Simulation summary

Compound, Symmetry, Functional, Result
thallium vanadium oxide Tl₃VO₄, "Imm2, orthorhombic", SG4, volume of the unit cell (16 atoms) 308.0 Å³
HfZrGe₂O₈, "P4̄2m, tetragonal", r²SCAN, volume of the unit cell 126.9 Å³; number of atoms in the cell 12; volume per atom 10.57 Å³
SrLiBi, P-6m2, HISS+SOC, volume of the unit cell 90.74 Å³; number of atoms in the cell 3
LiCa3GdPd11O16, Cm, r²SCAN, volume of the unit cell (64 atoms) 762.9 Å³; volume per atom 11.92 Å³
rubidium sodium selenide Rb₅NaSe₃, "P6̄2m, hexagonal", PBE, volume of the unit cell (9 atoms) 384.1 Å³
Pd3Br2Cl4, C2/m, r2SCAN+rVV10, volume of the unit cell 434.0 Å³; number of formula units Z 2; volume per atom 24.11 Å³
Co₂As₂O₇, "P3̄1m, trigonal", r2SCAN+U, volume of the unit cell (Z = 1) 149.1 Å³
seligmannite (PbCuAsS₃), -, vdW-DF-cx, volume of the unit cell (Z = 4) 525.4 Å³
Cu2ZnSiS3Te, Cm, HSE06, volume of the unit cell (Z = 2) 323.5 Å³; volume per atom 20.22 Å³
chalcopyrite CuAlSe₂, -, r²SCAN, volume of the unit cell (Z = 4) 345.5 Å³; volume per atom 21.60 Å³
LaRh₂B₂O, "I4/mmm, tetragonal", PBEsol, volume of the unit cell (Z = 2) 148.9 Å³; volume per atom 12.40 Å³
Al₅N₃P₂, "R3m, rhombohedral", PET-MAD-S 1.6 (machine-learned potential), volume of the unit cell (hexagonal axes) 414.6 Å³; number of formula units Z 3
K₂Na₂OCl₂, "I4/mmm, tetragonal", PBE, volume of the unit cell 389.2 Å³; number of atoms in the cell 14
chalcopyrite CuInSe₂, "I4̄2d, tetragonal", MACE-MPA-0 (machine-learned potential), volume of the unit cell 406.8 Å³; number of formula units Z 4
mercury zinc chloride HgZnCl₄, "P4̄2c, tetragonal", HSE06+D3, volume of the unit cell 319.8 Å³; number of formula units Z 2; volume per atom 26.65 Å³
Fr₅Br₄I, "Immm, orthorhombic", r2SCAN+D3(BJ), volume of the unit cell (20 atoms) 1058 Å³; volume per atom 52.91 Å³